Calculations on Ba$_{2}$MnPuO$_{6}$ (space group Fm$\bar{3}$m) with r2SCAN+U yield a mean Bader charge (Ba) of 1.57 e, a mean Bader charge (Mn) of 1.99 e, a mean Bader charge (Pu) of 2.38 e and a mean Bader charge (O) of -1.25 e.
With r2SCAN meta-GGA, we obtain for TiV$_{4}$Mo$_{5}$ (space group P4/mmm) a mean Bader charge (Ti) of 1.08 e, a mean Bader charge (V) of 0.63 e and a mean Bader charge (Mo) of -0.72 e.
Calculations on Cs$_{4}$AuIBr$_{2}$ (space group P2/m) with r2SCAN+rVV10 yield a mean Bader charge (Cs) of 0.82 e, a mean Bader charge (Au) of -0.79 e, a mean Bader charge (I) of -0.80 e and a mean Bader charge (Br) of -0.84 e.
With r2SCAN+rVV10, we obtain for RbTlZn2Cl6 (space group C2/c) a mean Bader charge (Rb) of 0.87 e, a mean Bader charge (Tl) of 0.78 e, a mean Bader charge (Zn) of 1.17 e and a mean Bader charge (Cl) of -0.67 e.